r2SCAN+rVV10 predicts that beta-TeO2 (Pbca) has a mean phonon frequency (Te) of 180 cm-1 and a mean phonon frequency (O) of 404 cm-1.
DFT (r2SCAN) predicts that C15 ZrMo2 (Fd-3m) has a mean phonon frequency (Zr) of 164 cm-1 and a mean phonon frequency (Mo) of 183 cm-1.
DFT (r2SCAN) gives TmCoIn5 (P4/mmm) a mean phonon frequency (Tm) of 98 cm-1, a mean phonon frequency (Co) of 169 cm-1 and a mean phonon frequency (In) of 110 cm-1.
DFT (r2SCAN) predicts that Bi2MgZrO6 (R3) has a mean phonon frequency (Bi) of 98 cm-1, a mean phonon frequency (Mg) of 307 cm-1, a mean phonon frequency (Zr) of 226 cm-1 and a mean phonon frequency (O) of 379 cm-1.
DFT (r2SCAN) predicts that Mo5B2P (I4/mcm) has a mean phonon frequency (Mo) of 181 cm-1, a mean phonon frequency (B) of 529 cm-1 and a mean phonon frequency (P) of 315 cm-1.
r2SCAN+rVV10 predicts that Sr2ZnAsP (Cmc21) has a mean phonon frequency (Sr) of 120 cm-1, a mean phonon frequency (Zn) of 124 cm-1, a mean phonon frequency (As) of 148 cm-1 and a mean phonon frequency (P) of 223 cm-1.
DFT (r2SCAN) gives SrAcAl3O7 (Cmm2) a mean phonon frequency (Sr) of 136 cm-1, a mean phonon frequency (Al) of 485 cm-1, a mean phonon frequency (Ac) of 102 cm-1 and a mean phonon frequency (O) of 453 cm-1.
DFT (r2SCAN) gives Y6N5 (C2/m) a mean phonon frequency (Y) of 180 cm-1 and a mean phonon frequency (N) of 394 cm-1.
DFT (r2SCAN) gives Ba6PtTi5O18 (P3m1) a mean phonon frequency (Ba) of 107 cm-1, a mean phonon frequency (Pt) of 194 cm-1, a mean phonon frequency (Ti) of 307 cm-1 and a mean phonon frequency (O) of 397 cm-1.
r2SCAN+rVV10 gives SbSBr (Pnma) a mean phonon frequency (Sb) of 103 cm-1, a mean phonon frequency (S) of 244 cm-1 and a mean phonon frequency (Br) of 91 cm-1.
DFT (r2SCAN) gives Ag2Ta4O11 (R-3c) a mean phonon frequency (Ag) of 64 cm-1, a mean phonon frequency (Ta) of 173 cm-1 and a mean phonon frequency (O) of 446 cm-1.
r2SCAN+rVV10 gives TlSrPS4 (Pnma) a mean phonon frequency (Tl) of 40 cm-1, a mean phonon frequency (Sr) of 105 cm-1, a mean phonon frequency (P) of 410 cm-1 and a mean phonon frequency (S) of 229 cm-1.
DFT (r2SCAN) gives CdSb2O6 (P-31m) a mean phonon frequency (Cd) of 116 cm-1, a mean phonon frequency (Sb) of 239 cm-1 and a mean phonon frequency (O) of 472 cm-1.
r2SCAN+rVV10 gives KTlHgSnTe4 (I222) a mean phonon frequency (K) of 109 cm-1, a mean phonon frequency (Tl) of 36 cm-1, a mean phonon frequency (Hg) of 57 cm-1, a mean phonon frequency (Sn) of 128 cm-1 and a mean phonon frequency (Te) of 90 cm-1.
DFT (r2SCAN) gives NdY3S6 (P21/m) a mean phonon frequency (Nd) of 107 cm-1, a mean phonon frequency (Y) of 147 cm-1 and a mean phonon frequency (S) of 231 cm-1.
DFT (r2SCAN) predicts that CuMnIn4S8 (R3m) has a mean phonon frequency (Cu) of 107 cm-1, a mean phonon frequency (Mn) of 165 cm-1, a mean phonon frequency (In) of 119 cm-1 and a mean phonon frequency (S) of 238 cm-1.